Computed values

With r2SCAN, we obtain for Pb2Os(CN)4 in I4/mmm a unit cell volume (22 atoms) of 491.7 Å³.

Calculations on Fe3Pt in P2/m with BEEF-vdW yield a unit cell volume (4 atoms) of 53.01 Å³.